Computed values

compound; symmetry; theory; result
Co₃GdB; Pm3̄m; DFT-r2SCAN; "calculated density 9.28 g/cc; energy relative to the most stable decomposition products 156 meV atom⁻¹; cohesive energy Ec 5.00 eV/atom; total DOS at the Fermi energy 0.47 per eV per atom"
Cs3MnSiO5; Pmc21; r2SCAN+U; magnetization M 0.0 Bohr magnetons per atom